First-principles data

an iridium ditelluride contact to 1L-α-In₂Se₃ (octahedral indium down) was studied in r2SCAN+rVV10, where its contact work function equals 5.136 eV.